Calculated properties

SrNiCuAu [Pm], +0.5% biaxial strain in the (100) plane
functional: r²SCAN
longest Au bond length in the first coordination shell: 3.320 Å
perpendicular strain ε⊥ along the (100) normal: -0.525 %